Compound; Space group; Functional; E_C − E_F at the n-type doping limit [eV]
BaZn3O4; P3121; the study of doping limits (r2SCAN+rVV10, against HSE06's band edges); -0.49